Simulation summary

CaScPd [P4/nmm] by r²SCAN => stiffness matrix element C11 61.1 GPa, stiffness matrix element C12 43.6 GPa, stiffness matrix element C13 40.6 GPa, stiffness matrix element C33 68.3 GPa, stiffness matrix element C44 15.7 GPa, stiffness matrix element C66 18.0 GPa
AmOBr [P4/nmm] by r²SCAN => stiffness matrix element C11 126 GPa, stiffness matrix element C12 32.2 GPa, stiffness matrix element C13 15.7 GPa, stiffness matrix element C33 15.8 GPa, stiffness matrix element C44 15.5 GPa, stiffness matrix element C66 43.0 GPa
WCuAl2 [Cmmm] by r²SCAN => stiffness matrix element C11 292 GPa, stiffness matrix element C12 157 GPa, stiffness matrix element C13 51.2 GPa, stiffness matrix element C22 186 GPa, stiffness matrix element C23 139 GPa, stiffness matrix element C33 366 GPa
Sc8Al2Sn [C2/m] by r²SCAN => stiffness matrix element C46 20.8 GPa
MoOF4 [P21/c] by r²SCAN+rVV10 => stiffness matrix element C11 39.3 GPa, stiffness matrix element C12 11.7 GPa, stiffness matrix element C13 12.0 GPa, stiffness matrix element C22 24.9 GPa, stiffness matrix element C23 10.3 GPa, stiffness matrix element C33 26.4 GPa
ScRuAl2 [P21/m] by r²SCAN => stiffness matrix element C46 3.1 GPa
KBiMgBr6 [P312] by r²SCAN+rVV10 => stiffness matrix element C11 36.0 GPa, stiffness matrix element C12 20.0 GPa, stiffness matrix element C13 12.3 GPa, stiffness matrix element C33 16.6 GPa, stiffness matrix element C44 8.1 GPa, stiffness matrix element C15 3.7 GPa
Mg2ZrPt3 [P-3m1] by r²SCAN => stiffness matrix element C11 203 GPa, stiffness matrix element C12 123 GPa, stiffness matrix element C13 98.9 GPa, stiffness matrix element C33 228 GPa, stiffness matrix element C44 20.2 GPa, stiffness matrix element C14 28.7 GPa
melilite-type Er2Be2GeO7 by r²SCAN => stiffness matrix element C11 301 GPa, stiffness matrix element C12 134 GPa, stiffness matrix element C13 93.4 GPa, stiffness matrix element C33 305 GPa, stiffness matrix element C44 77.8 GPa, stiffness matrix element C66 108 GPa
LaMn3Si2 [C2/m] by r²SCAN => stiffness matrix element C44 63.3 GPa, stiffness matrix element C55 72.3 GPa, stiffness matrix element C66 66.2 GPa, stiffness matrix element C15 -14.0 GPa, stiffness matrix element C25 8.2 GPa, stiffness matrix element C35 4.7 GPa
CaS [P63/mmc] by r²SCAN => stiffness matrix element C11 110 GPa, stiffness matrix element C12 39.6 GPa, stiffness matrix element C13 24.8 GPa, stiffness matrix element C33 146 GPa, stiffness matrix element C44 37.7 GPa
SrLaFeRuO6 [Pc] by r²SCAN+U and HSE06 => stiffness matrix element C11 272 GPa, stiffness matrix element C12 141 GPa, stiffness matrix element C13 141 GPa, stiffness matrix element C22 250 GPa, stiffness matrix element C23 114 GPa, stiffness matrix element C33 291 GPa